Formula; Symmetry; Functional; Quadrupole coupling size (As) [MHz]; Highest NQR line (As) [MHz]
CuSc6As2; P-62m, hexagonal; r2SCAN; 0.768; 0.384